Calculated properties

## LiH2C5O4 (space group P-1)
r2SCAN results
electron Fröhlich coupling constant: 4.30
αh: 4.21
effective longitudinal optical phonon frequency: 80 meV

## Cu3 S1 Ta1 Te3 (space group R3m)
r2SCAN+rVV10 and r2SCAN results
electron Fröhlich coupling constant: 0.103
electron polaron stabilization energy: 2.7 meV
effective mass of the electron polaron: 1.0 m0
αh: 0.063
binding energy E_pol of a hole polaron: 1.7 meV
hole-polaron mass m_pol: 0.39 m0

## Ge1 Hf1 Se3 (space group Pnma)
r2SCAN+rVV10 and r2SCAN results
electron Fröhlich coupling constant: 1.49
electron polaron stabilization energy: 31 meV
αh: 1.80
binding energy E_pol of a hole polaron: 38 meV
hole-polaron mass m_pol: 1.9 m0
effective longitudinal optical phonon frequency: 21 meV